At the HSE06+BSE level, LaAgMo2O8 (space group I-4) (at 15 GPa) (remark: doubtful) shows a binding energy of the lowest direct exciton of 0.509 eV, an energy of the lowest bright exciton of 2.861 eV and a refractive index at 589 nm with excitons of 2.496.

At the HSE06+BSE level, lithium aluminum oxide (LiAlO$_{2}$) (space group I$\bar{4}$2d, No. 122) (chemically ordered, I$\bar{4}$2d) (remark: doubtful: the result may have an error that comes from the set-up or the analysis) shows a binding energy of the lowest direct exciton of 0.859 eV.